Computed values

Cl5I (Pm, #6) was studied in r²SCAN+rVV10, where its field gradient Vzz (I) equals -128 ×10²¹ V/m², its field gradient's asymmetry (I) equals 0.30, its quadrupole coupling size (I) equals 2137 MHz and its highest NQR line (I) equals 630 MHz. CGaNSc3 (P-3m1, #164) was studied in r2SCAN, where its field gradient Vzz (Ga) equals -19.2 ×10²¹ V/m², its field gradient's asymmetry (Ga) equals 0.00, its quadrupole coupling size (Ga) equals 79.3 MHz, its highest NQR line (Ga) equals 39.7 MHz, its field gradient Vzz (C) equals -0.38 ×10²¹ V/m² and its field gradient's asymmetry (C) equals 0.00. AlLaY2 (Amm2, #38) was studied in r2SCAN, where its field gradient Vzz (La) equals -9.07 ×10²¹ V/m², its field gradient's asymmetry (La) equals 0.88, its quadrupole coupling size (La) equals 45.2 MHz and its highest NQR line (La) equals 8.88 MHz. BrOPa (R-3m, #166) was studied in r²SCAN+rVV10, where its field gradient Vzz (O) equals 1.69 ×10²¹ V/m², its field gradient's asymmetry (O) equals 0.05, its quadrupole coupling size (O) equals 1.05 MHz, its highest NQR line (O) equals 0.315 MHz, its field gradient Vzz (Br) equals 3.45 ×10²¹ V/m² and its field gradient's asymmetry (Br) equals 0.07. Within r2SCAN, CsCmMo2O8 (Pccm, #49) is found to have a field gradient Vzz (Cs) of 6.28 ×10²¹ V/m², a field gradient's asymmetry (Cs) of 0.56, a quadrupole coupling size (Cs) of 0.521 MHz, a highest NQR line (Cs) of 0.108 MHz, a field gradient Vzz (Mo) of -7.47 ×10²¹ V/m² and a field gradient's asymmetry (Mo) of 0.32. Bi2F11Y (Ibam, #72) was studied in r2SCAN, where its field gradient Vzz (Y) equals 5.06 ×10²¹ V/m², its field gradient's asymmetry (Y) equals 0.11, its field gradient Vzz (Bi) equals 7.78 ×10²¹ V/m², its field gradient's asymmetry (Bi) equals 0.43, its quadrupole coupling size (Bi) equals 79.4 MHz and its highest NQR line (Bi) equals 13.0 MHz. Within r²SCAN+U+rVV10, Cl12LiV5 (C2/m, #12) is found to have a field gradient Vzz (Li) of 0.02 ×10²¹ V/m². Within r2SCAN, Li4P2Ra (R-3m, #166) is found to have a field gradient Vzz (Ra) of -23.1 ×10²¹ V/m², a field gradient's asymmetry (Ra) of 0.00, a field gradient Vzz (P) of 0.80 ×10²¹ V/m² and a field gradient's asymmetry (P) of 0.00.